| crystal | space group | method | net magnetic moment [μB/atom] |
|---|---|---|---|
| Y4In3BAs8O32 | I-42m | B3LYP | 0.0 |